First-principles data

Compound & Space group & System & Method & Isotropic surface stress f (tensile positive) [N/m] \\
\hline
(001) CdIn₂SnAs₄ surface & I4̄2m & a half layer of In termination above 2 As & r²SCAN+rVV10 & 0.4 \\
(011̄2) strontium nickel niobate surface & P3̄m1 & a half layer of O termination above SrNbO & r²SCAN+U & 1.3 \\
(111) L12 ScRh₃ surface & - & ScRh₃ termination above ScRh₃ & r2SCAN & 1.9 \\
(100) trimanganese silicide surface & Pmmn & Mn₃Si termination above Mn₃Si & r2SCAN & 0.4 \\
L12 ZrIr3 & Pm-3m & (100) surface, ending in half a plane of Ir over ZrIr & r2SCAN & 1.5 \\
(110) Cu₄SiP₈ surface & I4₁/a & Cu termination above P, Cu and P & r2SCAN & 0.6 \\
MnFe2AuN & P4/mmm & (101) surface, ending in half a plane of MnFe over FeAuN & r2SCAN & 0.7 \\
(001) LaPtGa₂Al₄ surface & P4/mmm & a half layer of La termination above Ga & r2SCAN & 1.7 \\